{"compound": "In3AuAs2Te2", "space_group": "P-4m2", "system": "on the lattice of AgIn3As2Te2", "method": "PET-OMat-S (machine-learned potential)", "min. optical phonon freq. at Γ (imag. as negative) [cm^-1]": 23.86}
{"compound": "PtTe2", "space_group": "Pnnm", "method": "BEEF-vdW", "min. optical phonon freq. at Γ (imag. as negative) [cm^-1]": 26.83}
{"compound": "Zn3Mg3S4Te2", "space_group": "P3m1", "method": "PBEsol", "min. optical phonon freq. at Γ (imag. as negative) [cm^-1]": 21.99, "lattice thermal conductivity (κxx + κyy + κzz)/3 at 300 K [W/m-K]": 4.101, "phonon thermal conductivity perpendicular to the c-axis at 300 K [W/m-K]": 5.185, "average κL at 300 K (isotopically pure) [W/m-K]": 4.218}
{"compound": "Zn3MgHg2S6", "space_group": "Cm", "system": "+4.5% shear strain between [001] and [010]", "method": "PBEsol", "min. optical phonon freq. at Γ (imag. as negative) [cm^-1]": 20.33}
{"compound": "Ce2Ru2Zn", "space_group": "Immm", "system": "on the lattice of La2Ru2Zn", "method": "r2SCAN", "min. optical phonon freq. at Γ (imag. as negative) [cm^-1]": -62.49}
{"compound": "InAgSr", "space_group": "Imm2", "method": "PET-OMAD-S (machine-learned potential)", "min. optical phonon freq. at Γ (imag. as negative) [cm^-1]": 58.09}
{"compound": "Zn3Hg2Se5", "space_group": "R3m", "method": "SevenNet-l3i5 (machine-learned potential)", "min. optical phonon freq. at Γ (imag. as negative) [cm^-1]": 20.60}
{"compound": "HSbS2", "space_group": "C2/m", "system": "+2.4% biaxial strain in the (010) plane", "method": "r2SCAN+D3(BJ)", "min. optical phonon freq. at Γ (imag. as negative) [cm^-1]": 10.66}
{"compound": "Al2Pd3", "space_group": "I4/mmm", "method": "PBEsol", "min. optical phonon freq. at Γ (imag. as negative) [cm^-1]": 99.62}
{"compound": "Mg3Au2In", "space_group": "P4/mmm", "method": "PBEsol", "min. optical phonon freq. at Γ (imag. as negative) [cm^-1]": 52.78, "300 K lattice-scattering resistivity in the basal plane [μΩ·cm]": 7.019, "ρc (phonon-limited, 300 K) [μΩ·cm]": 8.769, "electron-phonon coupling strength λ": 0.439, "300 K electron mean free path [nm]": 12.98}
{"compound": "Al3P2Sb", "space_group": "P-4m2", "method": "PBEsol", "min. optical phonon freq. at Γ (imag. as negative) [cm^-1]": 47.94, "lattice thermal conductivity (κxx + κyy + κzz)/3 at 300 K [W/m-K]": 18.59, "phonon thermal conductivity perpendicular to the c-axis at 300 K [W/m-K]": 23.18, "average κL at 300 K (isotopically pure) [W/m-K]": 18.70}
{"compound": "Ca6SeS5", "space_group": "P-62m", "method": "LDA", "min. optical phonon freq. at Γ (imag. as negative) [cm^-1]": 128.6}
{"compound": "Cd3Zn2SSe4", "space_group": "Imm2", "system": "+1.5% biaxial strain in the (001) plane, other dimensions held", "method": "Stillinger-Weber (force field)", "min. optical phonon freq. at Γ (imag. as negative) [cm^-1]": 65.65}
{"compound": "SrSbAsO6", "space_group": "P312", "method": "PBEsol", "min. optical phonon freq. at Γ (imag. as negative) [cm^-1]": 125.1, "orientationally averaged electronic relative permittivity εr,∞": 3.555, "lattice thermal conductivity (κxx + κyy + κzz)/3 at 300 K [W/m-K]": 8.228, "phonon thermal conductivity perpendicular to the c-axis at 300 K [W/m-K]": 10.03, "lattice thermal conductivity κL along c at 300 K [W/m-K]": 4.623, "average κL at 300 K (isotopically pure) [W/m-K]": 8.263}
{"compound": "BeSr2As2", "space_group": "Cmc21", "method": "r2SCAN", "min. optical phonon freq. at Γ (imag. as negative) [cm^-1]": 66.81}
{"compound": "PdNiCa", "space_group": "Imma", "method": "PBEsol", "min. optical phonon freq. at Γ (imag. as negative) [cm^-1]": 96.14, "electron-phonon coupling strength λ": 0.209, "300 K electron mean free path [nm]": 6.850}